[r²SCAN] NiZr2S4 in Fd-3m: plasmonic quality factor −ε1/ε2 at 633 nm = 0.14, absorptance averaged over the solar spectrum in the opaque limit = 56 %, visible transmittance T_vis at a film thickness of 10 nm = 57 %, average interband ε₂ between 800 and 2500 nm = 25
[r2SCAN+rVV10] SnAs2Te4 in Cmcm, no. 63: plasmonic quality factor −ε1/ε2 at 633 nm = 0.26, absorptance averaged over the solar spectrum in the opaque limit = 31 %, visible transmittance T_vis at a film thickness of 10 nm = 12 %, hyperbolic spectral bandwidth Δ(ħω) = 0.00 eV, average interband ε₂ between 800 and 2500 nm = 58